MnFe<sub>3</sub>Ni (space group Fmm2) was studied in LDA, where its density of states within about 0.4 eV of the Fermi level equals 1.257 states/eV per atom, its spin polarisation near the Fermi level equals 14.76 % and its largest spin moment on one atom equals 2.255 μB.
Zr<sub>3</sub>Nb<sub>5</sub>Si<sub>8</sub> (space group Pm) was studied in r2SCAN, where its density of states within about 0.4 eV of the Fermi level equals 0.461 states/eV per atom.